Li3AlAs2 (#72) was studied in DFT-r2SCAN, where its Vzz(Al) equals 0.37 ×10²¹ V/m², its quadrupole asymmetry parameter for aluminum equals 0.45, its abs(CQ) for Al equals 1.31 MHz, its highest Al NQR frequency equals 0.377 MHz, its Vzz(As) equals -7.43 ×10²¹ V/m² and its quadrupole asymmetry parameter for arsenic equals 0.14.
C8H8Cl2CuNO2 (#2) was studied in r²SCAN+rVV10, where its Vzz(N) equals 2.21 ×10²¹ V/m², its quadrupole asymmetry parameter for nitrogen equals 0.76, its abs(CQ) for N equals 1.09 MHz, its highest N NQR frequency equals 1.03 MHz, its Vzz(Cu) equals -7.00 ×10²¹ V/m² and its quadrupole asymmetry parameter for copper equals 0.64.
Within r²SCAN+rVV10, MgHg4S5 (I-4m2) is found to have a Vzz(Mg) of 0.66 ×10²¹ V/m², a quadrupole asymmetry parameter for magnesium of 0.00, an abs(CQ) for Mg of 3.17 MHz and a highest Mg NQR frequency of 0.952 MHz.
Within r²SCAN+rVV10, Na3MgIn3Br8 (R-3m) is found to have a Vzz(Na) of 0.25 ×10²¹ V/m², a quadrupole asymmetry parameter for sodium of 0.29, an abs(CQ) for Na of 0.639 MHz, a highest Na NQR frequency of 0.324 MHz, a Vzz(Mg) of 0.035 ×10²¹ V/m² and a quadrupole asymmetry parameter for magnesium of 0.00.
PbCdSnBr6 (#102) was studied in r²SCAN+rVV10, where its Vzz(Pb) equals -5.34 ×10²¹ V/m², its quadrupole asymmetry parameter for lead equals 0.20, its Vzz(Cd) equals -1.21 ×10²¹ V/m², its quadrupole asymmetry parameter for cadmium equals 0.10, its Vzz(Sn) equals -2.14 ×10²¹ V/m² and its quadrupole asymmetry parameter for tin equals 0.16.
Within DFT-r2SCAN, Zr2Pd2Au (#63) is found to have a Vzz(Zr) of -2.81 ×10²¹ V/m², a quadrupole asymmetry parameter for zirconium of 0.88, an abs(CQ) for Zr of 12.0 MHz, a highest Zr NQR frequency of 3.23 MHz, a Vzz(Pd) of -3.97 ×10²¹ V/m² and a quadrupole asymmetry parameter for palladium of 0.21.
Y8Pt3AsTe4 (#166) was studied in r²SCAN+rVV10, where its Vzz(As) equals 0.59 ×10²¹ V/m², its quadrupole asymmetry parameter for arsenic equals 0.00, its abs(CQ) for As equals 4.46 MHz and its highest As NQR frequency equals 2.23 MHz.
Within r²SCAN+rVV10, Y3ScTe6 (#148) is found to have a Vzz(Y) of -4.26 ×10²¹ V/m² and a quadrupole asymmetry parameter for yttrium of 0.47.
Within r²SCAN+rVV10, KAs4O6I (#191) is found to have a Vzz(K) of 1.54 ×10²¹ V/m², a quadrupole asymmetry parameter for potassium of 0.00, an abs(CQ) for K of 2.24 MHz, a highest K NQR frequency of 1.12 MHz, a Vzz(As) of -24.4 ×10²¹ V/m² and a quadrupole asymmetry parameter for arsenic of 0.00.
Within r²SCAN+U+rVV10, Ni(HSeO3)2·4H2O (C2/c) is found to have a Vzz(Ni) of -2.41 ×10²¹ V/m², a quadrupole asymmetry parameter for nickel of 0.69, an abs(CQ) for Ni of 9.43 MHz, a highest Ni NQR frequency of 5.08 MHz, a Vzz(Se) of -36.2 ×10²¹ V/m² and a quadrupole asymmetry parameter for selenium of 0.35.
Within r²SCAN+rVV10, CsLiSnS2 (#12) is found to have a Vzz(Cs) of 6.06 ×10²¹ V/m², a quadrupole asymmetry parameter for cesium of 0.46, an abs(CQ) for Cs of 0.503 MHz, a highest Cs NQR frequency of 0.105 MHz, a Vzz(Li) of 0.046 ×10²¹ V/m² and a quadrupole asymmetry parameter for lithium of 0.55.
Na3CaB5O10 (#2) was studied in DFT-r2SCAN, where its Vzz(Ca) equals 2.57 ×10²¹ V/m², its quadrupole asymmetry parameter for calcium equals 0.84, its abs(CQ) for Ca equals 2.54 MHz and its highest Ca NQR frequency equals 0.502 MHz.